Computed values

r2SCAN predicts that monoclinic Pd<sub>2</sub>Ca<sub>2</sub>Sb [No. 15] has a magnetization M of 0.00 μB/atom.
r2SCAN predicts that Na7Sr8Mg9 [R-3m] has a magnetization M of 0.00 μB/atom.